{"formula": "Sn3S4", "sg": "C2/m, No. 12", "xc": "HSE06 + SOC", "undoped Seebeck coefficient (best conducting, 600 K) [μV/K]": -274, "undoped Seebeck coefficient (best conducting, 900 K) [μV/K]": -227, "undoped Seebeck coefficient (second, 600 K) [μV/K]": -221, "undoped Seebeck coefficient (second, 900 K) [μV/K]": -121, "undoped Seebeck coefficient (third, 600 K) [μV/K]": -140, "undoped Seebeck coefficient (third, 900 K) [μV/K]": -182}
{"formula": "SeS", "sg": "P1, No. 1", "xc": "r2SCAN + SOC", "undoped Seebeck coefficient (900 K) [μV/K]": 217}
{"formula": "Ti2Pt2InSb", "sg": "I-42d, No. 122", "xc": "r2SCAN + SOC", "remark": "The undoped crystal's own electrons and holes change the coefficient by 10 μV/K or more up to 10¹⁸ per cm³ at 600 K and up to 10¹⁹ at 900 K, and the second set's often at heavier doping and lower temperature too. Those values hang on the gap, and on giving electrons and holes the same relaxation time", "undoped Seebeck coefficient (a, 600 K) [μV/K]": -27, "undoped Seebeck coefficient (a, 900 K) [μV/K]": 30, "undoped Seebeck coefficient (c, 600 K) [μV/K]": 210, "undoped Seebeck coefficient (c, 900 K) [μV/K]": 186}
{"formula": "BaPt2P3", "sg": "P21/c, No. 14", "xc": "HSE06 + SOC", "undoped Seebeck coefficient (third, 300 K) [μV/K]": -101, "undoped Seebeck coefficient (third, 600 K) [μV/K]": -219, "undoped Seebeck coefficient (third, 900 K) [μV/K]": -201}
{"formula": "NiP2Se6", "sg": "C2, No. 5", "xc": "HSE06 + SOC", "undoped Seebeck coefficient (third, 300 K) [μV/K]": -764, "undoped Seebeck coefficient (third, 600 K) [μV/K]": -502, "undoped Seebeck coefficient (third, 900 K) [μV/K]": -366}
{"formula": "Ba3Ir(CN)3", "sg": "P63/m, No. 176", "xc": "r2SCAN + SOC", "remark": "The undoped crystal's own electrons and holes change the coefficient by 10 μV/K or more up to 10¹⁸ per cm³ at 600 K and up to 10¹⁹ at 900 K, and the second set's often at heavier doping and lower temperature too. Those values, of which some even have their sign reversed, hang on the gap, and on giving electrons and holes the same relaxation time. r2SCAN usually makes a gap too narrow. HSE06 gives these bands a gap of 1.15 eV", "undoped Seebeck coefficient (600 K) [μV/K]": -276, "undoped Seebeck coefficient (900 K) [μV/K]": -209}
{"formula": "Ag3CrO4Cl", "sg": "P4/nmm", "xc": "r2SCAN + SOC", "remark": "The undoped crystal's own electrons and holes change the coefficient by 10 μV/K or more up to 10¹⁸ per cm³ at 900 K, and the second set's often at heavier doping and lower temperature too. Those values hang on the gap, and on giving electrons and holes the same relaxation time. r2SCAN usually makes a gap too narrow. HSE06 gives these bands a gap of 2.25 eV", "undoped Seebeck coefficient (a, 900 K) [μV/K]": -336, "undoped Seebeck coefficient (c, 900 K) [μV/K]": 545}
{"formula": "Ba3ZnON2", "sg": "P4/mmm, No. 123", "xc": "HSE06 + SOC", "undoped Seebeck coefficient (600 K) [μV/K]": -316, "undoped Seebeck coefficient (900 K) [μV/K]": -225}
{"formula": "BiCuMo2O8", "sg": "P1, No. 1", "xc": "HSE06 + SOC", "undoped Seebeck coefficient (900 K) [μV/K]": -514}
{"formula": "hexagonal Rb3Bi", "sg": "P63/mmc", "xc": "HSE06 + SOC", "undoped Seebeck coefficient (300 K) [μV/K]": -49, "undoped Seebeck coefficient (600 K) [μV/K]": -65, "undoped Seebeck coefficient (900 K) [μV/K]": -76}
{"formula": "SrAgAs", "sg": "P63/mmc, No. 194", "xc": "HSE06 + SOC", "undoped Seebeck coefficient (a, 300 K) [μV/K]": -267, "undoped Seebeck coefficient (a, 600 K) [μV/K]": -157, "undoped Seebeck coefficient (a, 900 K) [μV/K]": -85, "undoped Seebeck coefficient (c, 300 K) [μV/K]": -365, "undoped Seebeck coefficient (c, 600 K) [μV/K]": -186, "undoped Seebeck coefficient (c, 900 K) [μV/K]": -117}
{"formula": "low-temperature monoclinic BaBiO3", "sg": "P21/c, No. 14", "xc": "HSE06 + SOC", "undoped Seebeck coefficient (600 K) [μV/K]": -160, "undoped Seebeck coefficient (900 K) [μV/K]": -114}
{"formula": "RbCuPdSe5", "sg": "P21/m, No. 11", "xc": "r2SCAN + SOC", "remark": "The undoped crystal's own electrons and holes change the coefficient by 10 μV/K or more up to 10¹⁸ per cm³ at 900 K, and the second set's often at heavier doping and lower temperature too. Those values hang on the gap, and on giving electrons and holes the same relaxation time. r2SCAN usually makes a gap too narrow. HSE06 gives these bands a gap of 1.75 eV", "undoped Seebeck coefficient (best conducting, 600 K) [μV/K]": -397, "undoped Seebeck coefficient (best conducting, 900 K) [μV/K]": -340, "undoped Seebeck coefficient (second, 600 K) [μV/K]": 117, "undoped Seebeck coefficient (second, 900 K) [μV/K]": 95, "undoped Seebeck coefficient (third, 600 K) [μV/K]": 542, "undoped Seebeck coefficient (third, 900 K) [μV/K]": 196}
{"formula": "MgCdTeSe", "sg": "R3m", "xc": "r2SCAN + SOC", "undoped Seebeck coefficient (a, 900 K) [μV/K]": -195, "undoped Seebeck coefficient (c, 900 K) [μV/K]": -821}
{"formula": "LaCoC2", "sg": "Cc, No. 9", "xc": "r2SCAN + SOC", "remark": "The undoped crystal's own electrons and holes change the coefficient by 10 μV/K or more up to 10²⁰ per cm³ at 300 K, up to 10²¹ at 600 K and up to 10²¹ at 900 K, and the second set's often at heavier doping and lower temperature too. Those values, of which some even have their sign reversed, hang on the gap, and on giving electrons and holes the same relaxation time. r2SCAN usually makes a gap too narrow. HSE06 gives these bands a gap of 0.31 eV", "undoped Seebeck coefficient (300 K) [μV/K]": -10, "undoped Seebeck coefficient (600 K) [μV/K]": -28, "undoped Seebeck coefficient (900 K) [μV/K]": -33}
{"formula": "SrWON2", "sg": "P1", "xc": "HSE06 + SOC", "undoped Seebeck coefficient (best conducting, 900 K) [μV/K]": -373, "undoped Seebeck coefficient (second, 900 K) [μV/K]": -568, "undoped Seebeck coefficient (third, 900 K) [μV/K]": 874}
{"formula": "Ba2BiSbS5", "sg": "Cmc21, No. 36", "xc": "HSE06 + SOC", "undoped Seebeck coefficient (c, 300 K) [μV/K]": 373, "undoped Seebeck coefficient (c, 600 K) [μV/K]": 280, "undoped Seebeck coefficient (c, 900 K) [μV/K]": 254}
{"formula": "Ag2HgGeTe3Se", "sg": "Cm, No. 8", "xc": "HSE06 + SOC", "undoped Seebeck coefficient (third, 300 K) [μV/K]": -454, "undoped Seebeck coefficient (third, 600 K) [μV/K]": -288, "undoped Seebeck coefficient (third, 900 K) [μV/K]": -212}
{"formula": "Sr2PdO3", "sg": "Immm, No. 71", "xc": "r2SCAN + SOC", "remark": "The undoped crystal's own electrons and holes change the coefficient by 10 μV/K or more up to 10¹⁹ per cm³ at 600 K and up to 10²⁰ at 900 K, and the second set's often at heavier doping and lower temperature too. Those values, of which some even have their sign reversed, hang on the gap, and on giving electrons and holes the same relaxation time. r2SCAN usually makes a gap too narrow. HSE06 gives these bands a gap of 2.03 eV", "undoped Seebeck coefficient (c, 300 K) [μV/K]": -944, "undoped Seebeck coefficient (c, 600 K) [μV/K]": -467, "undoped Seebeck coefficient (c, 900 K) [μV/K]": -242}
{"formula": "SrBiCuSe3", "sg": "P21/m, No. 11", "xc": "r2SCAN + SOC", "remark": "The undoped crystal's own electrons and holes change the coefficient by 10 μV/K or more up to 10¹⁸ per cm³ at 300 K, up to 10¹⁹ at 600 K and up to 10²⁰ at 900 K, and the second set's often at heavier doping and lower temperature too. Those values, of which some even have their sign reversed, hang on the gap, and on giving electrons and holes the same relaxation time. r2SCAN usually makes a gap too narrow. HSE06 gives these bands a gap of 0.93 eV", "undoped Seebeck coefficient (best conducting, 300 K) [μV/K]": -203, "undoped Seebeck coefficient (best conducting, 600 K) [μV/K]": -95, "undoped Seebeck coefficient (best conducting, 900 K) [μV/K]": -59, "undoped Seebeck coefficient (second, 300 K) [μV/K]": -667, "undoped Seebeck coefficient (second, 600 K) [μV/K]": -379, "undoped Seebeck coefficient (second, 900 K) [μV/K]": -283}
{"formula": "ordered CdTe0.75S0.25", "sg": "Pmm2, No. 25", "xc": "r2SCAN + SOC", "remark": "The undoped crystal's own electrons and holes change the coefficient by 10 μV/K or more up to 10¹⁸ per cm³ at 900 K, and the second set's often at heavier doping and lower temperature too. Those values hang on the gap, and on giving electrons and holes the same relaxation time. r2SCAN usually makes a gap too narrow. HSE06 gives these bands a gap of 1.15 eV", "undoped Seebeck coefficient (600 K) [μV/K]": -450, "undoped Seebeck coefficient (900 K) [μV/K]": -312}
{"formula": "Be2SnSiP4", "sg": "I-4, No. 82", "xc": "r2SCAN + SOC", "undoped Seebeck coefficient (600 K) [μV/K]": 58, "undoped Seebeck coefficient (900 K) [μV/K]": 73}
{"formula": "BaP8", "sg": "P-1, No. 2", "xc": "r2SCAN + SOC", "remark": "The undoped crystal's own electrons and holes change the coefficient by 10 μV/K or more up to 10¹⁸ per cm³ at 900 K, and the second set's often at heavier doping and lower temperature too. Those values hang on the gap, and on giving electrons and holes the same relaxation time. r2SCAN usually makes a gap too narrow. HSE06 gives these bands a gap of 1.44 eV", "undoped Seebeck coefficient (best conducting, 600 K) [μV/K]": 128, "undoped Seebeck coefficient (second, 600 K) [μV/K]": -81, "undoped Seebeck coefficient (third, 600 K) [μV/K]": -574, "undoped Seebeck coefficient (third, 900 K) [μV/K]": -433}
{"formula": "MoAl3", "sg": "C2/m, No. 12", "xc": "HSE06 + SOC", "undoped Seebeck coefficient (best conducting, 300 K) [μV/K]": -180, "undoped Seebeck coefficient (best conducting, 600 K) [μV/K]": -134, "undoped Seebeck coefficient (best conducting, 900 K) [μV/K]": -130, "undoped Seebeck coefficient (second, 300 K) [μV/K]": -159, "undoped Seebeck coefficient (second, 600 K) [μV/K]": -142, "undoped Seebeck coefficient (second, 900 K) [μV/K]": -152}